First-principles data

DFT-r2SCAN predicts that BaSrIr2Sn2 in P4/nmm has a theoretical density of 8.57 g/cm³, a cohesion energy of 4.62 eV atom⁻¹ and a total DOS at the Fermi energy of 0.57 per eV per atom.
DFT-PBE predicts that BaRu2Sb2 in P4/nmm, No. 129 has a theoretical density of 8.28 g/cm³, a cohesion energy of 4.47 eV atom⁻¹ and a total DOS at the Fermi energy of 0.67 per eV per atom.
r2SCAN+rVV10 predicts that Mg2SnSe4 in Pnma, No. 62 has a theoretical density of 4.59 g/cm³, an E_hull (compound itself excluded from the hull) of 11 meV atom⁻¹ and a cohesion energy of 3.58 eV atom⁻¹.
DFT-r2SCAN gives Th3Co2Si7 in Cmmm, No. 65 a theoretical density of 7.83 g/cm³, an E_hull (compound itself excluded from the hull) of 55 meV atom⁻¹, a cohesion energy of 5.62 eV atom⁻¹ and a total DOS at the Fermi energy of 0.29 per eV per atom.
DFT-r2SCAN gives Lu2NiBeB8 in Amm2 a theoretical density of 7.67 g/cm³, an E_hull (compound itself excluded from the hull) of 21 meV atom⁻¹, a cohesion energy of 6.11 eV atom⁻¹ and a total DOS at the Fermi energy of 0.18 per eV per atom.
DFT-r2SCAN predicts that Hf3CoRh2As3 in P3m1, No. 156 has a theoretical density of 10.73 g/cm³ and a cohesion energy of 5.78 eV atom⁻¹.
DFT-r2SCAN predicts that Gd2OsIn8 in P4/mmm, No. 123 has a theoretical density of 9.04 g/cm³, an E_hull (compound itself excluded from the hull) of 26 meV atom⁻¹, a cohesion energy of 3.59 eV atom⁻¹ and a total DOS at the Fermi energy of 0.36 per eV per atom.
r2SCAN+rVV10 predicts that TiNiGeSb in P4/nmm, No. 129 has a theoretical density of 7.69 g/cm³, an E_hull (compound itself excluded from the hull) of 202 meV atom⁻¹, a cohesion energy of 4.54 eV atom⁻¹ and a total DOS at the Fermi energy of 0.79 per eV per atom.